Calculated properties

Within r2SCAN+rVV10 shifted to the HSE06 gap, Sn2PaBr8 (C2/m, monoclinic) is found to have a refractive index at 589 nm (along b) of 1.96, a refractive index at 589 nm (at 24° from a) of 2.06 and a refractive index at 589 nm (at 26° from c) of 2.11.
C10H8Cl2N8Zn (Cc) was studied in r2SCAN+rVV10 shifted to the HSE06 gap, where its refractive index at 589 nm (along b) equals 1.69, its refractive index at 589 nm (at 26° from a) equals 1.83 and its refractive index at 589 nm (at 32° from c) equals 1.95.